Task: estimate the r²SCAN+U result for CaFeO7P2 in P-1, triclinic.
Answer: electron effective mass along a direction 14° from the reciprocal axis c* 13 m₀, me* (15° from a*) 16 m₀ and electron effective mass me* (2° off the b-axis) 28 m₀

Task: estimate the r²SCAN+rVV10 result for chromium phosphorus tetrasulfide in C2/m, monoclinic.
Answer: electron m* (∥ c) 0.98 m₀, electron m* (∥ b) 1.5 m₀ and effective electron mass along a* 4.7 m₀

Q: What does DFT-r2SCAN give for Na3Gd2(BO3)3 in Amm2?
A: The electron m* (∥ c) is 1.4 m₀, the electron effective mass along the a axis is 1.4 m₀ and the electron m* (∥ b) is 1.8 m₀.

Task: estimate the r²SCAN+rVV10 result for Cl2Cs5PS4 in Amm2, orthorhombic.
Answer: electron m* (∥ b) 0.78 m₀, electron m* (∥ c) 0.94 m₀ and electron effective mass along the a axis 9.9 m₀

Task: estimate the r²SCAN+rVV10 result for C14H14N4S4 in C2/c, monoclinic.
Answer: electron m* (∥ c) 1.7 m₀, electron m* (∥ b) 4.2 m₀ and effective electron mass along a* 21 m₀

Task: estimate the r²SCAN+rVV10 result for Sr(SH)2·2H2O in C2/m, monoclinic.
Answer: conduction-band effective mass at 12° from the c axis 0.36 m₀ and electron effective mass perpendicular to that direction 0.46 m₀

Q: What does r²SCAN+rVV10 give for NaCmTe2 in R-3m, rhombohedral?
A: The in-plane electron effective mass m*ab is 0.46 m₀ and the electron m* (∥ c) is 0.81 m₀.

Task: estimate the DFT-r2SCAN result for Li4MnS7Si2 in Cc, monoclinic.
Answer: electron effective mass at 9° from the a axis 16 m₀ and electron effective mass along a direction 9° from the reciprocal axis c* 31 m₀

Task: estimate the DFT-r2SCAN result for Sr2Ge2S5 in P21/c.
Answer: electron effective mass along a direction 17° from the reciprocal axis c* 0.55 m₀, electron m* (∥ b) 1.1 m₀ and electron effective mass at 17° from the a axis 2.1 m₀

Q: What does r²SCAN+rVV10 give for Bi3Cl7Te in P3m1, trigonal?
A: The in-plane electron effective mass m*ab is 0.38 m₀ and the electron m* (∥ c) is 3.0 m₀.

Q: What does DFT-r2SCAN give for Cs5OsO6 (cesium osmium oxide) in C2/m, monoclinic?
A: The me* at 2° from [101] is 1.8 m₀, the me* at 4° from [10−1] is 3.4 m₀ and the electron m* (∥ b) is 8.0 m₀.

Q: What does DFT-r2SCAN give for B8Ca2H2O15 in P-1, triclinic?
A: The conduction-band effective mass at 11° from the c axis is 0.59 m₀, the effective mass of electrons (10° from the normal to the a–c plane) is 0.66 m₀ and the electron effective mass at 10° from the a axis is 0.74 m₀.